DFT results

[HISS] NiPd2Zn (space group Fm-3m): volume of the unit cell = 216.3 Å³, number of formula units Z = 4, volume per atom = 13.52 Å³